First-principles data

Task: estimate the DFT-r2SCAN result for RhCu2Zn in I-4m2, tetragonal.
Answer: real permittivity ε′ at 633 nm -4.1 and ε″(633 nm) 19

Q: What does DFT-r2SCAN give for Sc3Ti in P63/mmc, hexagonal?
A: The real permittivity ε′ at 633 nm is -0.57 and the ε″(633 nm) is 23.

Task: estimate the DFT-r2SCAN result for Ti2Sn in I4/mmm, tetragonal.
Answer: real permittivity ε′ at 633 nm 1.6 and ε″(633 nm) 22

Q: What does r2SCAN+rVV10 give for BaAg2BiP in P4/nmm?
A: The real permittivity ε′ at 633 nm is 8.5 and the ε″(633 nm) is 6.2.

Task: estimate the DFT-r2SCAN result for La2Pd5 in Cccm, orthorhombic.
Answer: real permittivity ε′ at 633 nm 5.3 and ε″(633 nm) 15

Q: What does DFT-r2SCAN give for ScRhIrAl in F-43m?
A: The real permittivity ε′ at 633 nm is -6.2 and the ε″(633 nm) is 17.

Q: What does DFT-r2SCAN give for Ca2Au3In in Imm2?
A: The real permittivity ε′ at 633 nm is -6.7 and the ε″(633 nm) is 8.5.